Simulation summary

| Formula | Functional | Remark | Result | measured |
|---|---|---|---|---|
| SrO(100) [Fm-3m]/PrN(100) [Fm-3m] heterojunction | r2SCAN+rVV10 with HSE06 band edges | 4f levels left out | barrier height for holes going from SrO to PrN -2.58 eV; barrier height for electrons going from PrN to SrO 1.78 eV | - |
| PbTiO3(110) [Pm-3m]/AlF3(10-14) [R-3c] heterojunction | r2SCAN+rVV10 with HSE06 band edges | - | barrier height for holes going from PbTiO3 to AlF3 3.93 eV; barrier height for electrons going from AlF3 to PbTiO3 -4.11 eV | - |
| P-4m2 CdZnTe2(100) [zincblende (110)] on Fm-3m CaF2(110) | r2SCAN+rVV10 with HSE06 band edges | - | barrier height for holes going from CdZnTe2 to CaF2 4.62 eV; barrier height for electrons going from CaF2 to CdZnTe2 -3.34 eV | - |
| MgGeP2(100) [I-42d]/CaCN2(01-12) [R-3m] heterojunction | r2SCAN+rVV10 with HSE06 band edges | - | barrier height for holes going from MgGeP2 to CaCN2 1.64 eV; barrier height for electrons going from CaCN2 to MgGeP2 -1.13 eV | - |
| F-43m GaN(110) on F-43m SiC(110) | HSE06 hybrid DFT | - | barrier height for holes going from GaN to SiC -0.94 eV | the interface of GaN with SiC: valence band offset 0.48 eV (in size, (0001) face, type II, capacitance-voltage) |
| MgCl2(0001) [P-3m1]/CsICl2(11-20) [R-3m] heterojunction, fit 3 | r2SCAN+rVV10 with HSE06 band edges | - | barrier height for holes going from MgCl2 to CsICl2 -2.52 eV; barrier height for electrons going from CsICl2 to MgCl2 1.27 eV | - |
| Pm-3m BaSnO3(100) on Fm-3m MgO(100) | r2SCAN+rVV10 with HSE06 band edges | - | barrier height for holes going from BaSnO3 to MgO -0.153 eV; barrier height for electrons going from MgO to BaSnO3 -4.26 eV | - |